Simulation summary

AlWO4 (C2/m, #12), temperature: 300, grain: 50 by Boltzmann equation in PET-MAD, on a structure that the potential relaxed and DFT didn't → coherence fraction κ_C/κ_L at 300 K (MLIP, BTE) 1.48 %, 4-phonon scattering normalised by total scattering for heat-transporting modes at 300 K (phonon Boltzmann equation, MLFF) 2.8 %, MLIP-BTE mean free path Λ_50 at 50% thermal conductivity accumulation at 300 K 62.7 nm, κ_lat (a axis, 300 K, MLIP-BTE) 24.66 W/(m·K), MLIP-BTE κ_l ∥ b at 300 K 42.45 W/(m·K), c-axis phonon thermal conductivity κ_ph at T = 300 K (Boltzmann transport equation, MLFF) 23.62 W/(m·K)
Co2Rh2IrPt2 (C2/m) by r2SCAN → net spin moment 0.89 μ_B/atom
Ge11Si (P-4m2, #115), neutral copper at an interstitial site, 24-atom cell by HSE06 → theoretical energy gap between occupied and unoccupied states 0.000 eV
erbium pyrogermanate (Er2Ge2O7), antisite germanium on the erbium sublattice by HSE06 (remark: 4f levels left out) → charge-state transition level (+1/−1) referenced to the VBM 3.38 eV, charge-state transition level (+1/−1) under the CBM 2.39 eV
K3GeSe3 (C2/m, #12), at 300 K by r2SCAN+rVV10 → frequency ω at which the normalized cumulative κ_L of 100 nm grains reaches 50% 34 1/cm, frequency ω at which the normalized cumulative κ_L of 100 nm grains reaches 90% 121 1/cm
Ge5AsTe4(101) surface (I4/mmm, #139), top layer half a layer of Ge, then Te, Ge and As by r2SCAN+rVV10 → vacuum work function 4.57 eV
M'-type lutetium tantalate by BEEF-vdW → orientationally averaged effective hole mass (harmonic average) 2.054 m₀
CsZnGaF6 (Imma) by r2SCAN → avg. Bader charge (Cs) 0.95 e, avg. Bader charge (Zn) 1.54 e, avg. Bader charge (Ga) 2.21 e, avg. Bader charge (F) -0.78 e